Calculated properties

Within r2SCAN with HSE06 band edges, interstitial H in ScTaO4 [Pnc2] (in the growth that favours it most) (remark: further charges may be stable) is found to have a formation energy (EF = Eg/2) of 0.28 eV. Within r2SCAN with HSE06 band edges, an In monovacancy in InGa2N3 [Cmc21] (in equilibrium with the competing phases the host would decompose into) (remark: further charges may be stable) is found to have a formation energy (EF = Eg/2) of 6.03 eV. Li substituting for Mg in ordered Mg0.5Hg0.25Zn0.25Se [I-42m] (under the most favorable growth conditions for the defect) was studied in r2SCAN+rVV10 with HSE06 band edges, where its formation energy (EF = Eg/2) equals 0.35 eV. Within r2SCAN+rVV10 with HSE06 band edges, F substituting for S in CdInPS [R3m] (under the most favorable growth conditions for the defect) is found to have a formation energy (EF = Eg/2) of 0.78 eV. F substituting for S in Ag2HgSnTe3S [Cm] (under the most favorable growth conditions for the defect) was studied in r2SCAN+rVV10 with HSE06 band edges (remark: further charges may be stable), where its formation energy (EF = Eg/2) equals 1.23 eV. Within r2SCAN with HSE06 band edges, a Pt monovacancy in CaPt3O6 [Cmmm] (2b site (0.5, 0, 0), under growth conditions most favorable to the defect) (remark: further charges may be stable) is found to have a formation energy (EF = Eg/2) of 1.85 eV. Within r2SCAN with HSE06 band edges, Li on Zn's site in ZnGa2O4 [Imma] (in the growth that favours it most) (remark: further charges may be stable) is found to have a formation energy (EF = Eg/2) of 1.07 eV. Within r2SCAN with HSE06 band edges, N on Se's site in MgZn7Se8 [F-43m] (site 16e at 0.13 0.13 0.13, in the growth that favours it most) (remark: further charges may be stable) is found to have a formation energy (EF = Eg/2) of 1.53 eV. Within r2SCAN with HSE06 band edges, an O monovacancy in K2Na4Be2O5 [P42/mnm] (at (0, 0, 0) on Wyckoff site 2a, growth optimized to form this defect) (remark: further charges may be stable) is found to have a formation energy (EF = Eg/2) of 1.35 eV. Within r2SCAN with HSE06 band edges, Eu substituting for Ca in CaAl2O(BO3)2 [R-3c] (under the most favorable growth conditions for the defect) is found to have a formation energy (EF = Eg/2) of 0.22 eV. Within r2SCAN with HSE06 band edges, Cr substituting for Mg in MgSeO4 [Cmcm] (in equilibrium with the competing phases the host would decompose into) (remark: further charges may be stable) is found to have a formation energy (EF = Eg/2) of 1.44 eV. Within r2SCAN with HSE06 band edges, Dy on Cu's site in RbCu2VS4 [Ama2] (site 4b at 0.25 0.4 0.25, in the growth that favours it most) (remark: further charges may be stable) is found to have a formation energy (EF = Eg/2) of 2.25 eV. Within r2SCAN+rVV10 with HSE06 band edges, Se on S's site in TlSbP2S6 [P21] (site 2a at 0.17 0.41 0.52, in the growth that favours it most) (remark: further charges may be stable) is found to have a formation energy (EF = Eg/2) of -0.01 eV. Within r2SCAN with HSE06 band edges, an O monovacancy in Cu2WO4 [P-1] (2i site at (0.49, 0.45, 0.66), under the growth conditions most favorable for the defect) (remark: further charges may be stable) is found to have a formation energy (EF = Eg/2) of 2.85 eV. A Zn-on-Mg antisite in Mg2ZnP2 [P3m1] (at (0, 0, 0) on Wyckoff site 1a, growth optimized to form this defect) was studied in r2SCAN with HSE06 band edges, where its formation energy (EF = Eg/2) equals -0.01 eV. Within r2SCAN with HSE06 band edges, Sb substituting for Te in marcasite-type RuTe2 [Pnnm] (under the most favorable growth conditions for the defect) (remark: further charges may be stable) is found to have a formation energy (EF = Eg/2) of 0.05 eV. In substituting for Cd in Cd3SeS2 [Fdd2] (16b site (0.01, 0.08, 0.5), under growth conditions most favorable to the defect) was studied in r2SCAN+rVV10 with HSE06 band edges, where its formation energy (EF = Eg/2) equals -0.55 eV. Within r2SCAN with HSE06 band edges, P substituting for Si in feldspar-type SrGa2Si2O8 (Wyckoff position 8f (0.08, 0.14, 0.51), at the chemical potential limit most favorable to the defect) is found to have a formation energy (EF = Eg/2) of -0.26 eV. Within r2SCAN with HSE06 band edges, Ga substituting for Ge in BaGeF6 [R-3m] (under the most favorable growth conditions for the defect) (remark: further charges may be stable) is found to have a formation energy (EF = Eg/2) of -0.83 eV. Within r2SCAN+rVV10 with HSE06 band edges, K vacancy in K3Ag3As2 [R-3m] (site 3a at 0 0 0, in the growth that favours it most) is found to have a formation energy (EF = Eg/2) of 0.70 eV. Within r2SCAN with HSE06 band edges, a Si-on-Se antisite in Ga2SiSe [I-42d] (under the most favorable growth conditions for the defect) is found to have a formation energy (EF = Eg/2) of 0.80 eV. Within r2SCAN+rVV10 with HSE06 band edges, Mg on Ca's site in Ca2MgAs2 [Cmc21] (site 4a at 0 0.03 0, in the growth that favours it most) is found to have a formation energy (EF = Eg/2) of 0.73 eV. A Ba monovacancy in rhombohedral BaCN2 (under the most favorable growth conditions for the defect) was studied in r2SCAN with HSE06 band edges (remark: further charges may be stable; By its imaginary polar vibration the perfect crystal would distort at 0 K, and these numbers are for the undistorted form), where its formation energy (EF = Eg/2) equals 4.10 eV. O vacancy in CaP4O11 [Cmce] (site 16g at 0.13 0.15 0.6, in the growth that favours it most) was studied in r2SCAN with HSE06 band edges (remark: further charges may be stable), where its formation energy (EF = Eg/2) equals 0.69 eV. Within r2SCAN+rVV10 with HSE06 band edges, As substituting for Se in 1T-SnSe2 [P-3m1] (under the most favorable growth conditions for the defect) is found to have a formation energy (EF = Eg/2) of 0.95 eV. Within r2SCAN with HSE06 band edges, Sb on Ge's site in Cu2ZnGeSe2S2 [Pmn21] (in the growth that favours it most) is found to have a formation energy (EF = Eg/2) of 1.42 eV. Within r2SCAN+rVV10 with HSE06 band edges, a Ti monovacancy in alpha-TiNBr (in equilibrium with the competing phases the host would decompose into) is found to have a formation energy (EF = Eg/2) of 5.04 eV. Within r2SCAN+rVV10 with HSE06 band edges, O vacancy in CaHAsO4·H2O [Pbcn] (site 8d at 0.11 0.01 0.66, in the growth that favours it most) (remark: further charges may be stable) is found to have a formation energy (EF = Eg/2) of 1.60 eV. Within r2SCAN with HSE06 band edges, interstitial Cu in Ag3Cu3P2S8 [P1] (in the growth that favours it most) (remark: further charges may be stable) is found to have a formation energy (EF = Eg/2) of 1.62 eV. Within r2SCAN with HSE06 band edges, a Zn monovacancy in BaZn(BO3)F [P-6] (under the most favorable growth conditions for the defect) is found to have a formation energy (EF = Eg/2) of 1.77 eV. Se vacancy in Ag2CdSnSeS3 [Cm] (in the growth that favours it most) was studied in r2SCAN+rVV10 with HSE06 band edges (remark: further charges may be stable), where its formation energy (EF = Eg/2) equals 1.56 eV. N vacancy in Ba3NF3 [P21/m] (in equilibrium with the phases into which the crystal would decompose) was studied in r2SCAN with HSE06 band edges (remark: further charges may be stable), where its formation energy (EF = Eg/2) equals 0.53 eV.